Simulation summary

## Cu2SiO3 [Imm2]
r2SCAN results
band-gap shift per unit pressure: 24.3 meV/GPa
computed derivative of the band gap with respect to ln V: -1.94 eV
computed volume deformation potential of the minimum direct band gap: -2.24 eV
bulk modulus: 80.1 GPa